DFT results

According to DFT (LDA), Ba2Au4SiGeS4Se4 in P2 has a unit cell volume of 386.9 Å³ and a number of formula units Z of 1.